First-principles data

BaSc2Sb2O [P4/mmm] was studied in PBEsol + SOC, where its ħω_max equals 54 meV.